Calculations on ZnGeN2 [P-4m2] with r2SCAN meta-GGA yield a unit-cell volume of 45.08 Å³, a number of atoms in the cell of 4 and a volume per atom of 11.27 Å³. With r2SCAN meta-GGA, we obtain for Ba2SeH2 [Fmmm] a unit cell volume (20 atoms) of 486.8 Å³.